First-principles data

AlGa3P2Sb2 (Pm) by PET-OMAD-S (machine-learned potential) => G_VRH 33.60 GPa, VRH Young's modulus 85.39 GPa, highest zone-center phonon frequency of the computed cell 385.0 cm-1, Ga₂PSb–Al₂PSb mixing energy (Pmn21 endmembers as reference) -11.45 meV per atom, Hill-averaged Poisson ratio 0.271, empirically estimated Vickers hardness 5.073 GPa
NaCa2AgBr6 (R3) by PET-OMat-S (machine-learned potential) => G_VRH 7.93 GPa, VRH Young's modulus 21.45 GPa, elastic tensor component C11 33.95 GPa, elastic tensor component C12 18.67 GPa, elastic tensor component C13 19.42 GPa, elastic tensor component C33 34.56 GPa
Hf2 S4 Se2 Zr1 (Cm) by MACE-MPA-0+D3(BJ) (machine-learned potential) => G_VRH 24.83 GPa, VRH Young's modulus 61.56 GPa, highest zone-center phonon frequency of the computed cell 312.6 cm-1, Hf₃S₄Se₂–Zr₃S₄Se₂ mixing energy (P31m endmembers as reference) -0.384 meV per atom, Hill-averaged Poisson ratio 0.239
Ni1 Pd1 Si2 Zr1 (I4̄m2) by SevenNet-0 (machine-learned potential) => G_VRH 44.58 GPa, VRH Young's modulus 123.4 GPa, elastic tensor component C11 204.3 GPa, elastic tensor component C12 155.3 GPa, elastic tensor component C13 157.7 GPa, elastic tensor component C33 257.8 GPa
Al1 Cd1 Pt2 (P4/mmm) by MACE-MPA-0 (machine-learned potential) => G_VRH 45.52 GPa, VRH Young's modulus 123.3 GPa, elastic tensor component C11 204.4 GPa, elastic tensor component C12 108.2 GPa, elastic tensor component C13 117.3 GPa, elastic tensor component C33 180.8 GPa
Bi1 O4 Y1 (P2/c) by MACE-MPA-0 (machine-learned potential) => G_VRH 49.94 GPa, VRH Young's modulus 131.2 GPa, Hill-averaged Poisson ratio 0.314, vL (polycrystal) 5.049 km s⁻¹, polycrystalline shear wave velocity 2.629 km s⁻¹, elastic-constant Debye temperature TD 364.6 K
Cr5 Ta4 V1 (P4/mmm) by MACE-MPA-0 (machine-learned potential) => G_VRH 85.95 GPa, VRH Young's modulus 230.2 GPa, elastic tensor component C11 437.9 GPa, elastic tensor component C12 135.8 GPa, elastic tensor component C13 140.9 GPa, elastic tensor component C33 433.2 GPa
Al3 Au1 Y3 Zn2 (P6̄2m) by SevenNet-l3i5 (machine-learned potential) => G_VRH 21.41 GPa, VRH Young's modulus 58.43 GPa, elastic tensor component C11 92.70 GPa, elastic tensor component C12 54.06 GPa, elastic tensor component C13 64.52 GPa, elastic tensor component C33 98.44 GPa
As3 Mg2 P1 Pb1 Sn1 (P1) by PET-OMAD-S (machine-learned potential) => G_VRH 19.65 GPa, VRH Young's modulus 51.81 GPa, highest zone-center phonon frequency of the computed cell 335.0 cm-1, Mg₂Sn₂PAs₃–Mg₂Pb₂PAs₃ mixing energy (C2 endmembers as reference) 1.517 meV per atom, Hill-averaged Poisson ratio 0.318, vL (polycrystal) 3.937 km s⁻¹
In1 Li1 Sb1 (P3̄m1) by DFT-PBEsol => G_VRH 19.66 GPa, VRH Young's modulus 49.76 GPa, elastic tensor component C11 64.34 GPa, elastic tensor component C12 19.32 GPa, elastic tensor component C13 22.70 GPa, elastic tensor component C33 60.19 GPa
ordered Ba₀.₅Sr₀.₅CO₃ (P2₁/m) by DFT-PBEsol => G_VRH 22.34 GPa, VRH Young's modulus 59.44 GPa, highest zone-center phonon frequency of the computed cell 1503 cm-1, Hill-averaged Poisson ratio 0.330, vL (polycrystal) 4.695 km s⁻¹, polycrystalline shear wave velocity 2.363 km s⁻¹
CaAu2In (P63/mmc) by SevenNet-l3i5 (machine-learned potential) => G_VRH 18.80 GPa, VRH Young's modulus 51.38 GPa, elastic tensor component C11 95.78 GPa, elastic tensor component C12 64.21 GPa, elastic tensor component C13 46.04 GPa, elastic tensor component C33 81.31 GPa
Ge1 Nb6 Sb1 (Pm3̄), (1+1) SL by PET-OMat-S (machine-learned potential) => G_VRH 53.90 GPa, VRH Young's modulus 145.5 GPa, highest zone-center phonon frequency of the computed cell 212.4 cm-1, Hill-averaged Poisson ratio 0.350, vL (polycrystal) 5.203 km s⁻¹, polycrystalline shear wave velocity 2.499 km s⁻¹
Co2 Mn1 Ni4 Pd1 (P4̄m2) by SevenNet-l3i5 (machine-learned potential) => G_VRH 78.88 GPa, VRH Young's modulus 208.4 GPa, elastic tensor component C11 266.8 GPa, elastic tensor component C12 168.0 GPa, elastic tensor component C13 160.2 GPa, elastic tensor component C33 241.3 GPa
In2 La1 Mg6 (P4/mmm) by PET-OMat-S (machine-learned potential) => G_VRH 19.74 GPa, VRH Young's modulus 50.79 GPa, elastic tensor component C11 59.46 GPa, elastic tensor component C12 27.17 GPa, elastic tensor component C13 31.60 GPa, elastic tensor component C33 57.30 GPa
Al2 P2 Sr1 (R3̄m) by PET-OMat-S (machine-learned potential) => G_VRH 44.60 GPa, VRH Young's modulus 108.6 GPa, elastic tensor component C11 134.8 GPa, elastic tensor component C12 28.66 GPa, elastic tensor component C13 32.97 GPa, elastic tensor component C33 118.4 GPa